{"formula": "M'-type lutetium tantalate", "case": "O(i)", "xc": "r²SCAN with HSE06 band edges", "ε(+1/+2) − Ev [eV]": 0.54, "Ec − ε(+1/+2) [eV]": 5.21, "ε(0/+1) − Ev [eV]": 0.97, "Ec − ε(0/+1) [eV]": 4.78, "ε(-2/0) − Ev [eV]": 2.58, "Ec − ε(-2/0) [eV]": 3.17}
{"formula": "Cd2 Se3 Zn1", "sg": "Imm2, no. 44", "case": "F(Se), 2b site (0, 0.5, 0.72)", "xc": "HSE", "ε(0/+1) − Ev [eV]": 1.69, "Ec − ε(0/+1) [eV]": 0.02}
{"formula": "Na1 O8 Pr1 Se2", "sg": "P-1, no. 2", "case": "O(i)", "xc": "HSE", "remark": "4f levels left out", "ε(+1/+2) − Ev [eV]": 0.47, "Ec − ε(+1/+2) [eV]": 5.31, "ε(0/+1) − Ev [eV]": 2.32, "Ec − ε(0/+1) [eV]": 3.46, "ε(-1/0) − Ev [eV]": 2.66, "Ec − ε(-1/0) [eV]": 3.12}
{"formula": "Se8 Sn2 Zr3", "sg": "C2/m, no. 12", "case": "Zr(i)", "xc": "r²SCAN+rVV10 with HSE06 band edges", "remark": "further charges may be stable", "ε(+3/+4) − Ev [eV]": 0.86, "Ec − ε(+3/+4) [eV]": 0.03, "ε(+2/+3) − Ev [eV]": 0.88, "Ec − ε(+2/+3) [eV]": 0.02, "ε(+1/+2) − Ev [eV]": 0.89, "Ec − ε(+1/+2) [eV]": 0.01}
{"formula": "Ag2 Al2 S1 Se3", "sg": "C2, no. 5", "case": "Co(Al)", "xc": "DD-RSH-CAM", "ε(-1/0) − Ev [eV]": 0.40, "Ec − ε(-1/0) [eV]": 2.72}
{"formula": "fresnoite (Ba2TiSi2O8)", "case": "N(O), 2b site (0.5, 0, 0.37)", "xc": "r²SCAN with HSE06 band edges", "ε(0/+1) − Ev [eV]": 1.11, "Ec − ε(0/+1) [eV]": 4.74, "ε(-1/0) − Ev [eV]": 2.15, "Ec − ε(-1/0) [eV]": 3.70}
{"formula": "HZO (HfZrO4)", "sg": "Pc, no. 7", "case": "nearest-neighbor Ga(Hf)–Sc(Hf) pair, modeled as an ordered alloy", "xc": "HSE", "remark": "the host may rearrange around Ga_Hf–Sc_Hf(+1); a lower state of Ga_Hf–Sc_Hf(+1) may be missing; the host may rearrange around Ga_Hf–Sc_Hf(0)", "ε(0/+1) − Ev [eV]": 0.72, "Ec − ε(0/+1) [eV]": 4.86}
{"formula": "La4SiO8", "sg": "Pnma", "case": "interstitial H", "xc": "HSE", "ε(-1/+1) − Ev [eV]": 3.44, "Ec − ε(-1/+1) [eV]": 2.26}